Task: estimate the r2SCAN + spin-orbit coupling result for n-type carriers in BiSnSr2P [P2_1/m] (remark: The undoped crystal's own electrons and holes change the coefficient by 10 μV/K or more up to 10¹⁸ per cm³ at 600 K and up to 10¹⁹ at 900 K, and the second set's often at heavier doping and lower temperature too. Those values hang on the gap, and on giving electrons and holes the same relaxation time. r2SCAN usually makes a gap too narrow. HSE06 gives these bands a gap of 0.40 eV).
Answer: thermopower at 300 K for a doping level of 1e+18 cm⁻³ -307 uV/K, thermopower at 300 K for a doping level of 1e+19 cm⁻³ -132 uV/K and thermopower at 300 K for a doping level of 1e+20 cm⁻³ -36 uV/K

Task: estimate the r2SCAN + spin-orbit coupling result for electrons in AgPt2Se3 [P-3m1] (remark: The undoped crystal's own electrons and holes change the coefficient by 10 μV/K or more up to 10¹⁸ per cm³ at 300 K, up to 10¹⁹ at 600 K and up to 10²⁰ at 900 K, and the second set's often at heavier doping and lower temperature too. Those values hang on the gap, and on giving electrons and holes the same relaxation time. r2SCAN usually makes a gap too narrow. HSE06 gives these bands a gap of 0.55 eV).
Answer: thermopower at 300 K for a doping level of 1e+18 cm⁻³ -414 uV/K, thermopower at 300 K for a doping level of 1e+19 cm⁻³ -279 uV/K, thermopower at 300 K for a doping level of 1e+20 cm⁻³ -128 uV/K and thermopower at 300 K for a doping level of 1e+21 cm⁻³ -40 uV/K

Task: estimate the HSE06 result for free holes in NdTeCl [P4/nmm].
Answer: thermopower at 300 K for a doping level of 1e+18 cm⁻³ 503 uV/K, thermopower at 300 K for a doping level of 1e+19 cm⁻³ 307 uV/K, thermopower at 300 K for a doping level of 1e+20 cm⁻³ 132 uV/K and thermopower at 300 K for a doping level of 1e+21 cm⁻³ 12 uV/K

Q: What does r2SCAN + spin-orbit coupling give for free holes in cubic double perovskite strontium aluminum niobate?
A: The thermopower at 300 K for a doping level of 1e+18 cm⁻³ is 712 uV/K, the thermopower at 300 K for a doping level of 1e+19 cm⁻³ is 514 uV/K, the thermopower at 300 K for a doping level of 1e+20 cm⁻³ is 319 uV/K and the thermopower at 300 K for a doping level of 1e+21 cm⁻³ is 145 uV/K.

Q: What does HSE06 + spin-orbit coupling give for n-type carriers in Ge3As2Se6 [R-3m]?
A: The thermopower at 300 K for a doping level of 1e+18 cm⁻³ is -510 uV/K, the thermopower at 300 K for a doping level of 1e+19 cm⁻³ is -312 uV/K, the thermopower at 300 K for a doping level of 1e+20 cm⁻³ is -117 uV/K and the thermopower at 300 K for a doping level of 1e+21 cm⁻³ is -45 uV/K.

Q: What does r2SCAN + spin-orbit coupling give for free holes in PZT 75/25 (Pb4Zr3TiO12) [P1]?
A: The thermopower at 300 K for a doping level of 1e+18 cm⁻³ is 565 uV/K, the thermopower at 300 K for a doping level of 1e+19 cm⁻³ is 370 uV/K, the thermopower at 300 K for a doping level of 1e+20 cm⁻³ is 193 uV/K and the thermopower at 300 K for a doping level of 1e+21 cm⁻³ is 56 uV/K.

Task: estimate the r2SCAN + spin-orbit coupling result for n-type carriers in hexagonal gallium telluride [P6_3/mmc] (remark: The undoped crystal's own electrons and holes change the coefficient by 10 μV/K or more up to 10¹⁸ per cm³ at 600 K and up to 10¹⁹ at 900 K, and the second set's often at heavier doping and lower temperature too. Those values hang on the gap, and on giving electrons and holes the same relaxation time. r2SCAN usually makes a gap too narrow. HSE06 gives these bands a gap of 0.78 eV).
Answer: thermopower at 300 K for a doping level of 1e+18 cm⁻³ -428 uV/K, thermopower at 300 K for a doping level of 1e+19 cm⁻³ -236 uV/K and thermopower at 300 K for a doping level of 1e+20 cm⁻³ -83 uV/K

Q: What does r2SCAN + spin-orbit coupling give for electrons in NaAlP2S6 [Fdd2]?
A: The thermopower at 300 K for a doping level of 1e+18 cm⁻³ is -534 uV/K, the thermopower at 300 K for a doping level of 1e+19 cm⁻³ is -336 uV/K, the thermopower at 300 K for a doping level of 1e+20 cm⁻³ is -151 uV/K and the thermopower at 300 K for a doping level of 1e+21 cm⁻³ is -35 uV/K.

Task: estimate the r2SCAN + spin-orbit coupling result for electrons in MgAl2O4 [Cmcm].
Answer: thermopower at 300 K for a doping level of 1e+18 cm⁻³ -370 uV/K, thermopower at 300 K for a doping level of 1e+19 cm⁻³ -183 uV/K and thermopower at 300 K for a doping level of 1e+20 cm⁻³ -53 uV/K

Task: estimate the r2SCAN + spin-orbit coupling result for n-type carriers in Cd4TeSe3 [R3m] (remark: The undoped crystal's own electrons and holes change the coefficient by 10 μV/K or more up to 10¹⁸ per cm³ at 600 K and up to 10¹⁹ at 900 K, and the second set's often at heavier doping and lower temperature too. Those values hang on the gap, and on giving electrons and holes the same relaxation time. r2SCAN usually makes a gap too narrow. HSE06 gives these bands a gap of 0.63 eV).
Answer: thermopower at 300 K for a doping level of 1e+18 cm⁻³ -191 uV/K and thermopower at 300 K for a doping level of 1e+19 cm⁻³ -65 uV/K

Q: What does HSE06 + spin-orbit coupling give for free holes in CsCl-type ruthenium monosilicide?
A: The thermopower at 300 K for a doping level of 1e+18 cm⁻³ is -9 uV/K, the thermopower at 300 K for a doping level of 1e+19 cm⁻³ is -9 uV/K, the thermopower at 300 K for a doping level of 1e+20 cm⁻³ is -9 uV/K and the thermopower at 300 K for a doping level of 1e+21 cm⁻³ is -8 uV/K.

Q: What does HSE06 give for n-type carriers in half-Heusler NiTbSb?
A: The thermopower at 300 K for a doping level of 1e+18 cm⁻³ is -581 uV/K, the thermopower at 300 K for a doping level of 1e+19 cm⁻³ is -384 uV/K, the thermopower at 300 K for a doping level of 1e+20 cm⁻³ is -191 uV/K and the thermopower at 300 K for a doping level of 1e+21 cm⁻³ is -48 uV/K.

Task: estimate the HSE06 + spin-orbit coupling result for holes in Sr3B2N4 [Pm-3m].
Answer: thermopower at 300 K for a doping level of 1e+18 cm⁻³ 562 uV/K, thermopower at 300 K for a doping level of 1e+19 cm⁻³ 365 uV/K, thermopower at 300 K for a doping level of 1e+20 cm⁻³ 183 uV/K and thermopower at 300 K for a doping level of 1e+21 cm⁻³ 55 uV/K

Q: What does HSE06 + spin-orbit coupling give for electrons in Na(H3PO4)(HSO4) [P21]?
A: The thermopower at 300 K for a doping level of 1e+18 cm⁻³ is -410 uV/K, the thermopower at 300 K for a doping level of 1e+19 cm⁻³ is -219 uV/K and the thermopower at 300 K for a doping level of 1e+20 cm⁻³ is -71 uV/K.

Q: What does HSE06 + spin-orbit coupling give for free holes in calcium amide (Ca(NH2)2) [P2_1/c]?
A: The thermopower at 300 K for a doping level of 1e+18 cm⁻³ is 684 uV/K, the thermopower at 300 K for a doping level of 1e+19 cm⁻³ is 487 uV/K, the thermopower at 300 K for a doping level of 1e+20 cm⁻³ is 293 uV/K and the thermopower at 300 K for a doping level of 1e+21 cm⁻³ is 132 uV/K.

Task: estimate the r2SCAN + spin-orbit coupling result for free holes in RbScSe2O6 [P6_3mc].
Answer: thermopower at 300 K for a doping level of 1e+18 cm⁻³ 688 uV/K, thermopower at 300 K for a doping level of 1e+19 cm⁻³ 490 uV/K, thermopower at 300 K for a doping level of 1e+20 cm⁻³ 292 uV/K and thermopower at 300 K for a doping level of 1e+21 cm⁻³ 94 uV/K

Task: estimate the r2SCAN + spin-orbit coupling result for holes in CuC2NH2Br [P-1] (remark: The undoped crystal's own electrons and holes change the coefficient by 10 μV/K or more up to 10¹⁹ per cm³ at 900 K, and the second set's often at heavier doping and lower temperature too. Those values hang on the gap, and on giving electrons and holes the same relaxation time. r2SCAN usually makes a gap too narrow. HSE06 gives these bands a gap of 2.04 eV).
Answer: thermopower at 300 K for a doping level of 1e+18 cm⁻³ 736 uV/K, thermopower at 300 K for a doping level of 1e+19 cm⁻³ 538 uV/K, thermopower at 300 K for a doping level of 1e+20 cm⁻³ 340 uV/K and thermopower at 300 K for a doping level of 1e+21 cm⁻³ 149 uV/K

Task: estimate the r2SCAN + spin-orbit coupling result for free holes in dilithium biphenyldicarboxylate (C14H8Li2O4) [P2_1/c] (remark: The holes are so heavy that they may hop rather than move in bands, which the calculation assumes).
Answer: thermopower at 300 K for a doping level of 1e+18 cm⁻³ 703 uV/K, thermopower at 300 K for a doping level of 1e+19 cm⁻³ 504 uV/K, thermopower at 300 K for a doping level of 1e+20 cm⁻³ 307 uV/K and thermopower at 300 K for a doping level of 1e+21 cm⁻³ 115 uV/K

Task: estimate the r2SCAN + spin-orbit coupling result for n-type carriers in CaTiP2O8 [C2/m].
Answer: thermopower at 300 K for a doping level of 1e+18 cm⁻³ -735 uV/K, thermopower at 300 K for a doping level of 1e+19 cm⁻³ -537 uV/K, thermopower at 300 K for a doping level of 1e+20 cm⁻³ -340 uV/K and thermopower at 300 K for a doping level of 1e+21 cm⁻³ -146 uV/K

Q: What does r2SCAN + spin-orbit coupling give for free holes in PdLaP [P6_3/mmc] (remark: The undoped crystal's own electrons and holes change the coefficient by 10 μV/K or more up to 10²⁰ per cm³ at 300 K, up to 10²¹ at 600 K and up to 10²¹ at 900 K, and the second set's often at heavier doping and lower temperature too. Those values, of which some even have their sign reversed, hang on the overlap, and on giving electrons and holes the same relaxation time. r2SCAN can close a real gap. HSE06 gives these bands no gap)?
A: The thermopower at 300 K for a doping level of 1e+18 cm⁻³ is -4 uV/K, the thermopower at 300 K for a doping level of 1e+19 cm⁻³ is -4 uV/K, the thermopower at 300 K for a doping level of 1e+20 cm⁻³ is -3 uV/K and the thermopower at 300 K for a doping level of 1e+21 cm⁻³ is 10 uV/K.

Q: What does HSE06 + spin-orbit coupling give for electrons in calcite CaCO3 [R-3c]?
A: The thermopower at 300 K for a doping level of 1e+18 cm⁻³ is -624 uV/K, the thermopower at 300 K for a doping level of 1e+19 cm⁻³ is -426 uV/K, the thermopower at 300 K for a doping level of 1e+20 cm⁻³ is -236 uV/K and the thermopower at 300 K for a doping level of 1e+21 cm⁻³ is -101 uV/K.

Task: estimate the r2SCAN + spin-orbit coupling result for n-type carriers in Ga3Cs [I-4m2] (remark: The undoped crystal's own electrons and holes change the coefficient by 10 μV/K or more up to 10¹⁹ per cm³ at 600 K and up to 10²⁰ at 900 K, and the second set's often at heavier doping and lower temperature too. Those values, of which some even have their sign reversed, hang on the gap, and on giving electrons and holes the same relaxation time. r2SCAN usually makes a gap too narrow. HSE06 gives these bands a gap of 0.43 eV).
Answer: thermopower at 300 K for a doping level of 1e+18 cm⁻³ -424 uV/K, thermopower at 300 K for a doping level of 1e+19 cm⁻³ -242 uV/K, thermopower at 300 K for a doping level of 1e+20 cm⁻³ -100 uV/K and thermopower at 300 K for a doping level of 1e+21 cm⁻³ -32 uV/K

Q: What does r2SCAN + spin-orbit coupling give for free holes in Cd2SeS [I-42d]?
A: The thermopower at 300 K for a doping level of 1e+18 cm⁻³ is 527 uV/K, the thermopower at 300 K for a doping level of 1e+19 cm⁻³ is 332 uV/K, the thermopower at 300 K for a doping level of 1e+20 cm⁻³ is 159 uV/K and the thermopower at 300 K for a doping level of 1e+21 cm⁻³ is 63 uV/K.

Q: What does r2SCAN + spin-orbit coupling give for holes in KIn3Cr2O8(OH)6 [R-3m]?
A: The thermopower at 300 K for a doping level of 1e+18 cm⁻³ is 580 uV/K, the thermopower at 300 K for a doping level of 1e+19 cm⁻³ is 382 uV/K, the thermopower at 300 K for a doping level of 1e+20 cm⁻³ is 188 uV/K and the thermopower at 300 K for a doping level of 1e+21 cm⁻³ is 25 uV/K.

Q: What does HSE06 + spin-orbit coupling give for free holes in BeZnS2 [Pmc2_1]?
A: The thermopower at 300 K for a doping level of 1e+18 cm⁻³ is 475 uV/K, the thermopower at 300 K for a doping level of 1e+19 cm⁻³ is 281 uV/K, the thermopower at 300 K for a doping level of 1e+20 cm⁻³ is 115 uV/K and the thermopower at 300 K for a doping level of 1e+21 cm⁻³ is 48 uV/K.

Q: What does HSE06 + spin-orbit coupling give for n-type carriers in stannite InZn2CuS4 [I-42m]?
A: The thermopower at 300 K for a doping level of 1e+18 cm⁻³ is -281 uV/K, the thermopower at 300 K for a doping level of 1e+19 cm⁻³ is -113 uV/K and the thermopower at 300 K for a doping level of 1e+20 cm⁻³ is -30 uV/K.

Q: What does HSE06 + spin-orbit coupling give for n-type carriers in HgMg3Se4 [Pmn2_1]?
A: The thermopower at 300 K for a doping level of 1e+18 cm⁻³ is -290 uV/K, the thermopower at 300 K for a doping level of 1e+19 cm⁻³ is -118 uV/K and the thermopower at 300 K for a doping level of 1e+20 cm⁻³ is -31 uV/K.

Task: estimate the HSE06 + spin-orbit coupling result for n-type carriers in MgLi2Br4 [Cmmm].
Answer: thermopower at 300 K for a doping level of 1e+18 cm⁻³ -346 uV/K, thermopower at 300 K for a doping level of 1e+19 cm⁻³ -162 uV/K and thermopower at 300 K for a doping level of 1e+20 cm⁻³ -45 uV/K

Task: estimate the r2SCAN + spin-orbit coupling result for n-type carriers in AlPrH6 [R-3m].
Answer: thermopower at 300 K for a doping level of 1e+18 cm⁻³ -392 uV/K, thermopower at 300 K for a doping level of 1e+19 cm⁻³ -215 uV/K, thermopower at 300 K for a doping level of 1e+20 cm⁻³ -125 uV/K and thermopower at 300 K for a doping level of 1e+21 cm⁻³ -44 uV/K

Task: estimate the HSE06 + spin-orbit coupling result for free holes in Ta2Mg3O8 [C2/c].
Answer: thermopower at 300 K for a doping level of 1e+18 cm⁻³ 720 uV/K, thermopower at 300 K for a doping level of 1e+19 cm⁻³ 522 uV/K, thermopower at 300 K for a doping level of 1e+20 cm⁻³ 326 uV/K and thermopower at 300 K for a doping level of 1e+21 cm⁻³ 147 uV/K

Task: estimate the r2SCAN + spin-orbit coupling result for n-type carriers in cubic mercuric fluoride.
Answer: thermopower at 300 K for a doping level of 1e+18 cm⁻³ -346 uV/K, thermopower at 300 K for a doping level of 1e+19 cm⁻³ -162 uV/K and thermopower at 300 K for a doping level of 1e+20 cm⁻³ -45 uV/K

Task: estimate the r2SCAN + spin-orbit coupling result for n-type carriers in Ga2BiOF7 [Imm2].
Answer: thermopower at 300 K for a doping level of 1e+18 cm⁻³ -668 uV/K, thermopower at 300 K for a doping level of 1e+19 cm⁻³ -470 uV/K, thermopower at 300 K for a doping level of 1e+20 cm⁻³ -278 uV/K and thermopower at 300 K for a doping level of 1e+21 cm⁻³ -112 uV/K